[r2SCAN] cubic Ag6SbAsO8 [P23]: cell volume V (16 atoms) = 239.8 Å³
[SevenNet-0 (machine-learned potential)] Pb4CdS3Se2 [R3m]: cell volume V (hexagonal axes, Z = 3) = 806.0 Å³, volume per atom = 26.87 Å³
[r2SCAN] cubic Sc2Ti2O7 [Fd-3m]: cell volume V = 940.7 Å³, number of atoms in the cell = 88
[PET-MAD-S 1.6 (machine-learned potential)] trigonal Sb2AlAs3 [P-3m1]: cell volume V = 134.6 Å³, number of formula units Z = 1
[r2SCAN] L12 Fe3Ge (remark: doubtful): cell volume V (4 atoms) = 49.23 Å³, volume per atom = 12.31 Å³
[PET-OMat-S+D3(BJ) (machine-learned potential)] MgHgZn4Te6 [P3m1]: cell volume V = 361.3 Å³, number of formula units Z = 1
[r2SCAN] Cs3RbK2Bi2 [P3m1]: cell volume V = 421.1 Å³, number of atoms in the cell = 8, volume per atom = 52.64 Å³
[r2SCAN] tetragonal YbMnIn5 [P4/mmm]: cell volume V (Z = 1) = 166.5 Å³, volume per atom = 23.79 Å³
[r2SCAN] Na3CaNi4O8 [C2/m]: cell volume V = 322.2 Å³, number of atoms in the cell = 32
[MS-B86bl] rhombohedral Cr3Fe3Ge2 [R32] (remark: doubtful): cell volume V (hexagonal axes, 24 atoms) = 282.9 Å³
[r2SCAN] hexagonal Zr6NiSb2 [P-62m]: cell volume V = 192.2 Å³, number of formula units Z = 1, volume per atom = 21.36 Å³
[r2SCAN+rVV10] SrAu2GeS4 [I222]: cell volume V = 377.8 Å³, number of atoms in the cell = 16, volume per atom = 23.61 Å³
[LDA] monoclinic Mg2GeSiN4 [Pc]: cell volume V = 177.1 Å³, number of formula units Z = 2
[PBEsol] chalcopyrite silver aluminum selenide: cell volume V (16 atoms) = 384.8 Å³
[PET-OMAD-S+D3(BJ) (machine-learned potential)] β-Si3N4 [P63/m]: cell volume V (14 atoms) = 145.0 Å³
[PET-MAD-S 1.6 (machine-learned potential)] RaAgSF [P4/nmm]: cell volume V = 184.5 Å³, number of atoms in the cell = 8, volume per atom = 23.07 Å³